| Compound | Space group | Case | Theory | Remark | Result |
|---|---|---|---|---|---|
| Cr<sub>2</sub>CsNdO<sub>8</sub> | P2/c, no. 13 | - | r²SCAN shifted to the HSE06 gap | - | RI (long-wavelength limit) 1.96; high-frequency dielectric constant 3.86; RI at 589 nm 2.03; long-wavelength birefringence 0.124; birefringence Δn at 589 nm 0.142; Abbe's number 20 |
| CoC<sub>6</sub>O<sub>2</sub>N<sub>6</sub>H<sub>8</sub> | C2/m, no. 12 | - | r²SCAN+rVV10 | - | n(N 2p) per atom summed over filled states 3.5; band center ε_2p − E<sub>VBM</sub> of occupied N states -4.56 eV; n(H 1s) per atom summed over filled states 0.5; band center ε_1s − E<sub>VBM</sub> of occupied H states -5.73 eV |
| CoO<sub>7</sub>P<sub>2</sub> | P2<sub>1</sub>/c, no. 14 | - | PBEsol+DMFT at 600 K with no U on the anions | as a metal, which may be false | DMFT luminous transmittance of a 10 nm thick metallic film 62 %; ratio of DMFT to DFT optical spectral weight up to 0.5 eV 55 %; solar absorptivity of the planar metal surface from dynamical mean-field theory 76 %; DMFT absorption coefficient at 633 nm 24.5 per μm; reflectivity at 633 nm (DMFT) 25 %; paramagnetic band gap in the DMFT optical calculation 0.0 eV |
| F<sub>6</sub>GaInV | P312, no. 149 | - | HSE06 | - | maximum absolute local magnetic moment on V (atomic-sphere integration) 2.29 μB |
| Al<sub>2</sub>Ga<sub>9</sub>Sr<sub>3</sub> | Immm, no. 71 | - | r2SCAN | - | real part of the dielectric function at 633 nm -3.2; imaginary part of the dielectric function at 633 nm 32 |
| Ca<sub>2</sub>PPd<sub>2</sub>Pt<sub>6</sub> | Amm2, no. 38 | - | r2SCAN | - | Ca 3d projected DOS at the Fermi level (states/eV per Ca atom) 0.095; Pd 4d projected DOS at the Fermi level (states/eV per Pd atom) 0.31; Pt 5d projected DOS at the Fermi level (states/eV per Pt atom) 0.42; P 3p projected DOS at the Fermi level (states/eV per P atom) 0.25 |
| Ag<sub>2</sub>Ga<sub>2</sub>Mg<sub>4</sub>Zn | P-1, no. 2 | - | r2SCAN | - | Ag-site V<sub>zz</sub> -4.73 ×10²¹ V/m²; silver electric field gradient (EFG) asymmetry parameter 0.95; Zn-site V<sub>zz</sub> -6.06 ×10²¹ V/m²; zinc electric field gradient (EFG) asymmetry parameter 0.80; Zn quadrupolar coupling magnitude 17.9 MHz; highest Zn NQR frequency 4.89 MHz |
| Ca<sub>5</sub>CdPb<sub>3</sub> | P6<sub>3</sub>/mcm, no. 193 | - | r2SCAN | - | real part of the dielectric function at 633 nm 1.5; imaginary part of the dielectric function at 633 nm 16 |
| K<sub>3</sub>S<sub>2</sub>Te | P-62m, no. 189 | - | r²SCAN+rVV10 | - | effective mass of electrons 0.18 m0 |
| SrCu4P3 | P4/mmm | - | r2SCAN | - | volume per atom 15.3 Å³ per atom |
| Ir<sub>2</sub>SrTaTi | I-4m2, no. 119 | - | r2SCAN | - | Sr 4d projected DOS at the Fermi level (states/eV per Sr atom) 0.46; Ti 3d projected DOS at the Fermi level (states/eV per Ti atom) 1.07; Ta 5d projected DOS at the Fermi level (states/eV per Ta atom) 0.95; Ir 5d projected DOS at the Fermi level (states/eV per Ir atom) 0.22 |
| C<sub>4</sub>O<sub>3</sub>Zr<sub>8</sub> | C2/m, no. 12 | - | r2SCAN | - | Bader partial charge averaged over Zr sites 1.68 e; Bader partial charge averaged over C sites -2.23 e; Bader partial charge averaged over O sites -1.52 e |
| beta-Ga2O3 | C2/m | C on O's site next to interstitial Ga | PBE0 | - | E<sub>b</sub> (positive if bound) for C<sub>O</sub><sup>0</sup> + Ga<sub>i</sub><sup>3+</sup> -> (C<sub>O</sub>–Ga<sub>i</sub>)<sup>3+</sup> 0.33 eV; E<sub>b</sub> (positive if bound) for C<sub>O</sub><sup>0</sup> + Ga<sub>i</sub><sup>1+</sup> -> (C<sub>O</sub>–Ga<sub>i</sub>)<sup>1+</sup> 3.56 eV |
| Ge<sub>2</sub>LaPdRu | I-4m2, no. 119 | - | r2SCAN | - | ε″ (interband, 0.5 eV) 37; ε″ (interband, 0.75 eV) 28; ε″ (interband, 1 eV) 28; ε″ (interband, 1.25 eV) 20; ε″ (interband, 1.5 eV) 18; ε″ (interband, 2 eV) 16 |
| As<sub>2</sub>BiMnO<sub>8</sub> | Imm2, no. 44 | - | r2SCAN | - | calculated E<sub>g</sub> (with SOC) 0.00 eV |
| V3OsN | Pm-3m | - | r2SCAN | - | largest site-resolved magnetic moment 0.52 μB; μ_0M_s 0.00 T; magnitude of the spin polarization at the Fermi level 0.00 %; magnetic energy difference ΔE = E<sub>other</sub> − E<sub>FM</sub> (lowest-energy other order) -8 meV per magnetic atom |